Computed values

## Be2 Te3 Zn1 [Cc]
r2SCAN results
elastic tensor component C46: -9.2 GPa

## Cd4 Hg1 S3 Te2(010) surface [Cm], thickness t = 8.6 Å
PET-OMat-S (machine-learned potential) results
specific surface energy: 0.21 J m-2

## V2Pd [P4/nmm]
PET-OMat-S (machine-learned potential) results
atomic volume: 14.1 Å³ per atom

## Ga13 Pt2 [P-1]
r2SCAN results
PDOS(E_F) of platinum 5d orbitals per eV per atom of Pt: 0.14
PDOS(E_F) of gallium 4s orbitals per eV per atom of Ga: 0.071
PDOS(E_F) of gallium 4p orbitals per eV per atom of Ga: 0.24

## Au1 F6 Zn1 [P2_1/c], at 300 kelvin
r2SCAN results
a-axis lattice thermal conductivity: 3.5 W/(m K)
LTC along the b-axis: 4.0 W/(m K)
κ_ph ∥ c: 3.4 W/(m K)

## AgCu2 [I4/mmm], neutral Cu vacancy, 27-atom cell, Cu-rich
PET-OMat-S (machine-learned potential) results
defect formation energy: 0.70 eV

## Al1 La1 Pt1 Si2 [I4mm]
r2SCAN results
mean Bader basin volume V_Bader of La: 21.2 Å³
mean Bader basin volume V_Bader of Pt: 27.1 Å³
mean Bader basin volume V_Bader of Al: 9.1 Å³
mean Bader basin volume V_Bader of Si: 18.9 Å³

## Ba3 In1 La1 Se6 [R-3c], at 600 kelvin
r2SCAN+rVV10 results
median phonon mean free path for heat conduction: 9.2 nm
median group velocity of heat-carrying phonons: 1.9 km/s
τ_median of heat-conducting phonons: 4.4 ps

## As1 Bi2 S1(11-20) surface [R-3m], thickness t = 4.0 Å
r2SCAN+SOC results
remark: doubtful: it includes the strain energy of another functional's geometry
specific surface energy: 0.24 J m-2

## Ir1 Ni1 [R-3m]
r2SCAN results
local magnetic moment on Ni: 0.89 μB
local magnetic moment on Ir: 0.45 μB

## Br1 Cu6 I1 O8 [Fm-3m]
r2SCAN results
EFG tensor eigenvalue V_zz for O: -0.99 ×10²¹ V/m²
O quadrupolar asymmetry parameter η_Q: 0.67
O quadrupolar coupling constant C_Q (absolute value): 0.614 MHz
highest nuclear quadrupole resonance frequency of oxygen: 0.171 MHz

## Cu1 Ir2 Ta1 [I4/mmm]
PET-MAD-S 1.6 (machine-learned potential) results
remark: without LO-TO splitting
maximum zone-center phonon frequency (no LO-TO splitting): 185 cm-1

## BiGa2IrO8 [Cmmm]
HSE06 results
largest sphere-integrated Ir moment magnitude: 0.88 μB
largest sphere-integrated O moment magnitude: 0.17 μB

## AlSiSe [R-3m], at 300 K
r2SCAN+rVV10 results
phonon frequency below which 50% of the heat is carried for a grain size of 100 nm: 101 cm-1
phonon frequency below which 90% of the heat is carried for a grain size of 100 nm: 184 cm-1

## Cl6 H1 Os1 [C2/m]
LDA results
calculated occupied-unoccupied gap: 0.150 eV

## Hf1 Mg6 S8 [Fm-3m], mobile electrons
HSE06+SOC results
absolute Seebeck coefficient S(T = 300 K) at doping level N = 1e+18 cm⁻³: -652 μV K⁻¹
absolute Seebeck coefficient S(T = 300 K) at doping level N = 1e+19 cm⁻³: -454 μV K⁻¹
absolute Seebeck coefficient S(T = 300 K) at doping level N = 1e+20 cm⁻³: -258 μV K⁻¹
absolute Seebeck coefficient S(T = 300 K) at doping level N = 1e+21 cm⁻³: -79 μV K⁻¹